First-principles data

Q: What does DFT-PBEsol give for RuCu (P3m1)?
A: The conventional cell volume is 101.2 Å³ and the number of formula units Z is 4.

Task: estimate the DFT (r2SCAN) result for LiAg2TaSe4 (P-42m).
Answer: cell volume 240.5 Å³, number of formula units Z 1 and volume per atom 30.06 Å³